Task: estimate the GGA-PBE result for SSeTa7Zr in P4/nmm.
Answer: total magnetic moment per formula unit 0.00 μB

Q: What does r2SCAN+rVV10 give for Y2ZnGaGeAsO2 in R3m?
A: The total magnetic moment per formula unit is 0.00 μB.

Task: estimate the GGA-PBE result for MnRb5Si2 in P63/mmc.
Answer: total magnetic moment per formula unit 0.00 μB

Task: estimate the GGA-PBEsol result for millerite (nickel(II) sulfide).
Answer: total magnetic moment per formula unit 0.00 μB

Task: estimate the PBE+D3 result for (NO2)BrF6 in Cm.
Answer: total magnetic moment per formula unit 0.00 μB

Task: estimate the r²SCAN result for BaH3Rb in P4/nmm.
Answer: total magnetic moment per formula unit 0.00 μB

Q: What does r²SCAN give for Cr2CdC in R3m (remark: another spin order may be lower)?
A: The total magnetic moment per formula unit is 3.44 μB.

Q: What does r²SCAN give for O7Ti2Tl2 in Fd-3m?
A: The total magnetic moment per formula unit is 0.00 μB.

Task: estimate the r²SCAN result for cadmium hafnate in R3c.
Answer: total magnetic moment per formula unit 0.00 μB

Task: estimate the r²SCAN result for Cr5S8Sr in Cm.
Answer: total magnetic moment per formula unit 4.00 μB

Task: estimate the r2SCAN+rVV10 result for Br5CaClRe in P1 (remark: not the ground state).
Answer: total magnetic moment per formula unit 3.00 μB

Q: What does r²SCAN give for CaMg6Y2 in P6/mmm?
A: The total magnetic moment per formula unit is 0.69 μB.

Task: estimate the r2SCAN+U result for BaMnNbO5 in P-1.
Answer: total magnetic moment per formula unit 0.00 μB

Task: estimate the r²SCAN result for C2ScZr in R-3m.
Answer: total magnetic moment per formula unit 0.00 μB

Task: estimate the vdW-DF2 result for LuMn2Sb2 in P-3m1.
Answer: total magnetic moment per formula unit 0.00 μB

Q: What does GGA-PBE give for pyrite-type cobalt diselenide?
A: The total magnetic moment per formula unit is 0.88 μB.